Calculated properties

[r2SCAN] rhombohedral ordered Hf1.5Zr0.5C [No. 166], P at infinite dilution: ΔH_sol(P on C site) = -2.14 eV, solution energy of P on the C site at saturation = 1.61 eV, change in supercell volume on replacing one carbon atom with phosphorus = 8.8 Å3